vdW-DF3-opt2 predicts that Au3InSb2 in I4/mmm, no. 139 has a density of states within about 0.2 eV of the Fermi energy of 0.420 states/eV per atom.
HSE06 hybrid DFT gives MgIr2Pb2 in Pmmn, no. 59 (on the lattice of MgIr2Sn2) a density of states within about 0.2 eV of the Fermi energy of 0.335 states/eV per atom.
WC gives Ir2Co3Ag in P3m1, no. 156 a density of states within about 0.2 eV of the Fermi energy of 1.201 states/eV per atom, a spin polarization P close to the Fermi level of -5.45 % and a largest local magnetic moment (spin contribution) of 1.720 μB.
DFT (PBEsol) predicts that Ti3Mo4 in I4/mmm, no. 139 has a density of states within about 0.2 eV of the Fermi energy of 1.350 states/eV per atom.
r2SCAN meta-GGA predicts that V6Sn2O in P-3m1, no. 164 has a density of states within about 0.2 eV of the Fermi energy of 0.593 states/eV per atom.
r2SCAN meta-GGA gives CaPdAgGa in R3m (on the lattice of CaPdCuGa) a density of states within about 0.2 eV of the Fermi energy of 0.455 states/eV per atom, an average vF of 7.439 10⁵ m/s, a Drude plasma energy ħω_p averaged over directions of 6.483 eV, a basal-plane Drude plasma energy ħω_p of 7.382 eV, a Drude ħω_p (c-axis component) of 4.134 eV and a ⟨ρλ⟩ (orientational average) of 10.38 10⁻¹⁶ Ω m².
DFT (PBEsol) gives YRu2Li3 in P6/mmm, no. 191 a density of states within about 0.2 eV of the Fermi energy of 0.798 states/eV per atom, a spin polarization P close to the Fermi level of -9.66 %, a G_VRH of 20.40 GPa, a Young's modulus E in the Hill approximation of 56.17 GPa, a C11 of 125.7 GPa and a C12 of 110.7 GPa.
HSE03 gives Ni8Sn in I4/mmm, no. 139 (+3% biaxial strain in the (001) plane, other dimensions held) (remark: doubtful: it relaxed to a cell whose proportions differ from the given one's by over 8%) a density of states within about 0.2 eV of the Fermi energy of 0.464 states/eV per atom, a spin polarization P close to the Fermi level of -46.98 %, a largest local magnetic moment (spin contribution) of 0.834 μB, a strain energy of 22.82 meV atom⁻¹ and an average of the two in-plane principal stresses (tension taken as positive) of 8.887 GPa.
r2SCAN meta-GGA predicts that Zr2Ag2Ga3Sn in Fmmm, no. 69 has a density of states within about 0.2 eV of the Fermi energy of 0.353 states/eV per atom.
HSEsol+SOC gives TiNiGe4 in F222, no. 22 a density of states within about 0.2 eV of the Fermi energy of 0.367 states/eV per atom.
HISS gives Sc2IrCu in Fm-3m, no. 225 a density of states within about 0.2 eV of the Fermi energy of 0.391 states/eV per atom and an average vF of 6.213 10⁵ m/s.
r2SCAN+SOC predicts that BaCoCu2 in R-3m, no. 166 has a density of states within about 0.2 eV of the Fermi energy of 0.551 states/eV per atom, a largest local magnetic moment (spin contribution) of 2.010 μB and a maximum magnitude of the site-projected orbital moment of 0.067 μB.